Computed values

Crystal & Space group & Method & Calculated optical band gap (G0W0-BSE) [eV] & G0W0-BSE energy of the first direct exciton [eV] & Calculated exciton binding energy included in the optical gap [eV] \\
\hline
potassium hexachlorohafnate (K$_2$HfCl$_6$) & No. 148 & G0W0 with the Bethe-Salpeter equation (from r2SCAN) & 5.33 & 5.33 & 2.08 \\
CaF$_2$·6H$_2$O & No. 148 & G0W0 with the Bethe-Salpeter equation (from r2SCAN) & 8.80 & 8.83 & 1.22 \\